Computed values

formula & space group & system & method & remark & result \\
\hline
Na2Sc2ZrSe6 & C2/m & - & r2SCAN+rVV10 & - & formation energy -1.8 eV/atom \\
Ge$_{3}$SiO$_{8}$ & P2/m & - & TASK & - & calculated band gap 3.9 eV \\
non-crystalline 53.2Al$_{2}$O$_{3}$–30.3La$_{2}$O$_{3}$–16.5SiO$_{2}$ (mol%) & - & - & r2SCAN & a learned potential made the glass & formation energy -3.326 eV/atom \\
Pd$_{2}$Si (11-21) [P-62m]/La$_{2}$O$_{3}$ (01-11) [P-3m1] & - & - & r2SCAN+rVV10 & this method failed a lab check: work of separation & work of separation 1.26 J/m² \\
calcium chloride hydroxide (Ca(OH)Cl) & P6$_{3}$mc & N incorporated on the O sublattice (N$_\text{O}$), in the growth that favours it most & r2SCAN with HSE06 band edges & - & formation energy with Fermi level at valence band top (charge +3) 0.17 eV; formation energy with Fermi level at valence band top (charge +1) 1.67 eV; formation energy with Fermi level at valence band top (charge 0) 3.64 eV; formation energy with Fermi level at valence band top (charge -1) 7.18 eV \\
HoHg (110) [Pm-3m]/MoO$_{2}$ (10-1) [P2$_{1}$/c] & - & - & r2SCAN+rVV10 & - & work of separation 2.61 J/m²; shortest distance across 2.11 Å; contact potential -1.00 eV \\
CsAuMnTe2 & Cmme & spins up-up-down & r2SCAN & - & calculated band gap 1.5 eV \\
a-Fe$_{82}$Nb$_{18}$ & - & - & r2SCAN & a learned potential made the glass & harmonic heat capacity (100 K) 0.228 J/(g K); harmonic heat capacity (150 K) 0.302 J/(g K); harmonic heat capacity (200 K) 0.339 J/(g K); harmonic heat capacity (250 K) 0.358 J/(g K); harmonic heat capacity (300 K) 0.370 J/(g K); harmonic heat capacity (400 K) 0.382 J/(g K) \\
Au$_{6}$GaAl & I4/mmm & - & r2SCAN & - & plasma frequency 7.56 eV; rms Fermi velocity 10.5 ×10⁵ m/s; resistivity times mean free path 9.58 ×10⁻¹⁶ Ω m²; lowest plasma frequency 6.73 eV; highest plasma frequency 7.94 eV; resistivity times mean free path along best axis 8.93 ×10⁻¹⁶ Ω m² \\
wurtzite aluminum nitride & P6$_{3}$mc & B incorporated on the Al sublattice adjacent to Li incorporated on the Al sublattice (B$_\text{Al}$–Li$_\text{Al}$) & HSE06 & the host may rearrange around B_Al–Li_Al(+1); another spin is within 0.1 eV & net spin moment (charge +1) 1 μB \\
La3YO6 & R-3 & V on Y's site, site 3a at 0 0 0 & r2SCAN with HSE06 band edges & - & unpaired electrons (charge +2) 0.00; unpaired electrons (charge +1) 1; unpaired electrons (charge 0) 2; unpaired electrons (charge -1) 3 \\
Ca$_{2}$NiRhSn$_{2}$ & Pmc2$_{1}$ & - & r2SCAN & - & interband ε2 (3 eV) 8.3; interband ε2 (5 eV) 6.1 \\